First-principles data

According to DFT-r2SCAN, CoGeAs (No. 31) has a unit cell volume of 90.24 Å³ and a number of formula units Z of 2.
At the DFT-PBEsol level, AlBN2 (Cm) shows a cell volume V (Z = 2) of 72.00 Å³ and a volume per atom of 9.000 Å³.